Computed values

When lithium aluminum oxide (LiAlO2) [Pna21, orthorhombic] is calculated with AM05, the conventional cell volume is 166.0 Å³, the number of formula units Z is 4 and the volume per atom is 10.37 Å³.
We ran rVV10 on C26H26Br2N2S3 [P-1] and found that its unit cell volume is 1246 Å³ and its number of formula units Z is 2.
When magnesium cadmium tin oxide (MgCdSn2O6) [R3, rhombohedral] is calculated with DFT (PBEsol), the volume of the conventional unit cell (hexagonal axes, 30 atoms) is 363.0 Å³ and the volume per atom is 12.10 Å³.
When ZnCsPO4 [Pna21, orthorhombic] is calculated with DFT (r2SCAN), the unit-cell volume (28 atoms) is 470.4 Å³ and the volume per atom is 16.80 Å³.
When Sn7Pb [P-43m] is calculated with DFT (PBEsol), the unit-cell volume (Z = 1) is 285.9 Å³ and the volume per atom is 35.74 Å³.
When PbGeAs2 [I-42d, tetragonal] is calculated with DFT (LDA), the unit cell volume is 400.0 Å³ and the number of atoms in the cell is 16.
When IrSi4O10 [P4/ncc, tetragonal] is calculated with BEEF-vdW, the conventional cell volume (60 atoms) is 881.5 Å³.
We ran BEEF-vdW on calcium magnesium titanium oxide (CaMgTi4O8) [Amm2, orthorhombic] and found that its volume of the unit cell is 296.1 Å³, its number of formula units Z is 2 and its volume per atom is 10.57 Å³.
When sodium manganese oxide (NaMn4O5) [Cm, monoclinic] is calculated with r²SCAN+U, the cell volume (Z = 2) is 215.0 Å³.
When mercury selenide (HgSe) [Cmc21, orthorhombic] is calculated with SOGGA, the unit cell volume (Z = 4) is 229.2 Å³.
We ran rVV10 on N2Te3O [Cc, monoclinic] and found that its unit cell volume (24 atoms) is 496.7 Å³.
When the Ta-Ag-Al compound TaAg2Al5 [I4/mmm, tetragonal] is calculated with DFT (PBEsol), the cell volume V is 257.0 Å³ and the number of atoms in the cell is 16.